| compound | method | remark | result |
|---|---|---|---|
| Y (0001)–1L GeSe interface | r²SCAN+rVV10 | the sheet didn't stay whole | unrelaxed work of separation 5.73 J/m²; work function of the contact 3.33 eV; change of vacuum level on adding the sheet 0.792 eV |
| monolayer phosphorene on Pb(100) | r²SCAN+rVV10 | - | unrelaxed work of separation 0.450 J/m²; spacing 3.193 Å; work function of the contact 3.962 eV; change of vacuum level on adding the sheet 0.458 eV |
| ZrSiSe–1L PdSe<sub>2</sub> interface | r²SCAN+rVV10 | - | unrelaxed work of separation 0.279 J/m²; spacing 3.16 Å; work function of the contact 4.91 eV; change of vacuum level on adding the sheet 0.0717 eV |
| Pb (100)–1L GaSe interface | r²SCAN+rVV10 | - | unrelaxed work of separation 0.270 J/m²; spacing 3.496 Å; work function of the contact 3.930 eV; change of vacuum level on adding the sheet 0.052 eV |
| Ca<sub>2</sub>N–1L antimonene interface | r²SCAN+rVV10 | the sheet didn't stay whole | unrelaxed work of separation 1.75 J/m²; spacing 2.83 Å; work function of the contact 3.57 eV; change of vacuum level on adding the sheet 0.153 eV |
| NbS<sub>2</sub>–1L PdSe<sub>2</sub> interface | r²SCAN+rVV10 | - | unrelaxed work of separation 0.332 J/m²; spacing 2.97 Å; work function of the contact 6.29 eV; change of vacuum level on adding the sheet -0.746 eV |
| monolayer MoS2 on Pb(110) | r²SCAN+rVV10 | - | unrelaxed work of separation 0.448 J/m²; spacing 2.96 Å; work function of the contact 3.75 eV; change of vacuum level on adding the sheet 0.776 eV |
| Ti (0001)–1L GaTe interface | r²SCAN+rVV10 | - | unrelaxed work of separation 1.52 J/m²; spacing 2.46 Å; work function of the contact 4.54 eV; change of vacuum level on adding the sheet -0.314 eV |
| V (110)–1L α-In<sub>2</sub>Se<sub>3</sub> (tetrahedral In down) interface | r²SCAN+rVV10 | the sheet didn't stay whole | unrelaxed work of separation 5.595 J/m²; spacing 1.874 Å; work function of the contact 4.948 eV; change of vacuum level on adding the sheet 0.532 eV |
| MoSi<sub>2</sub> (110)–1L WSe<sub>2</sub> interface | r²SCAN+rVV10 | - | unrelaxed work of separation 0.664 J/m²; spacing 2.90 Å; work function of the contact 4.16 eV; change of vacuum level on adding the sheet -0.102 eV |
| Cr (100)–1L α-In<sub>2</sub>Se<sub>3</sub> (tetrahedral In down) interface | r²SCAN+rVV10 | the sheet didn't stay whole | unrelaxed work of separation 5.495 J/m²; spacing 1.603 Å; work function of the contact 4.171 eV; change of vacuum level on adding the sheet 1.024 eV |
| Mg (10-10)–1L PtSe<sub>2</sub> interface | r²SCAN+rVV10 | - | unrelaxed work of separation 0.856 J/m²; spacing 2.023 Å; work function of the contact 3.787 eV |
| monolayer GaTe on 1T-TaSe2 | r²SCAN+rVV10 | - | unrelaxed work of separation 0.248 J/m²; spacing 3.581 Å; work function of the contact 4.834 eV; change of vacuum level on adding the sheet -0.138 eV |
| Cu (110)–1L SnSe interface | r²SCAN+rVV10 | the sheet didn't stay whole | unrelaxed work of separation 1.475 J/m²; spacing 1.955 Å; work function of the contact 4.464 eV; change of vacuum level on adding the sheet -0.434 eV |
| Tl (0001)–1L GaTe interface | r²SCAN+rVV10 | - | unrelaxed work of separation 0.387 J/m²; spacing 3.297 Å; work function of the contact 3.570 eV |
| Sb (0001)–1L WSe<sub>2</sub> interface | r²SCAN+rVV10 | - | unrelaxed work of separation 0.258 J/m²; spacing 3.53 Å; work function of the contact 4.21 eV; change of vacuum level on adding the sheet -0.0903 eV |
| NbC (100)–1L Bi<sub>2</sub>Te<sub>3</sub> interface | r²SCAN+rVV10 | - | unrelaxed work of separation 0.631 J/m²; spacing 3.04 Å; work function of the contact 3.69 eV; change of vacuum level on adding the sheet 0.482 eV |
| Tl (0001)–1L PtS<sub>2</sub> interface | r²SCAN+rVV10 | - | unrelaxed work of separation 0.637 J/m²; spacing 2.661 Å; work function of the contact 3.623 eV; change of vacuum level on adding the sheet 1.376 eV |
| IrTe<sub>2</sub>–1L ZrS<sub>2</sub> interface | r²SCAN+rVV10 | - | unrelaxed work of separation 0.278 J/m²; spacing 3.328 Å; work function of the contact 5.123 eV |
| monolayer arsenene on Ag(111) | r²SCAN+rVV10 | - | unrelaxed work of separation 0.817 J/m²; spacing 2.583 Å; work function of the contact 4.558 eV; change of vacuum level on adding the sheet -0.425 eV |
| Cu<sub>3</sub>Au (111)–1L PtTe<sub>2</sub> interface | r²SCAN+rVV10 | - | unrelaxed work of separation 1.14 J/m²; spacing 2.53 Å; work function of the contact 5.00 eV; change of vacuum level on adding the sheet -0.440 eV |
| TiN (100)–1L SnSe interface | r²SCAN+rVV10 | the sheet didn't stay whole | unrelaxed work of separation 1.016 J/m²; spacing 2.829 Å; work function of the contact 2.827 eV; change of vacuum level on adding the sheet 0.496 eV |
| NbS<sub>2</sub>–1L BiOCl interface | r²SCAN+rVV10 | - | unrelaxed work of separation 0.231 J/m²; spacing 3.218 Å; work function of the contact 6.280 eV; change of vacuum level on adding the sheet -0.071 eV |